Rb3La2PuO6 [C2/m] by r²SCAN+U => average Bader volume of Rb 25.0 Å³, average Bader volume of La 19.4 Å³, average Bader volume of Pu 19.2 Å³, average Bader volume of O 16.6 Å³
triclinic C₁₄H₈N₄S₆ [P1̄] by r²SCAN+rVV10 => average Bader volume of C 9.4 Å³, average Bader volume of H 6.0 Å³, average Bader volume of N 22.2 Å³, average Bader volume of S 23.2 Å³
orthorhombic H₈KN₃ [C222₁] by r²SCAN+rVV10 => average Bader volume of K 19.2 Å³, average Bader volume of N 18.5 Å³, average Bader volume of H 4.0 Å³
tetragonal AgAl₂Y₅ [I4/mcm] by r²SCAN => average Bader volume of Y 21.1 Å³, average Bader volume of Ag 42.8 Å³, average Bader volume of Al 34.6 Å³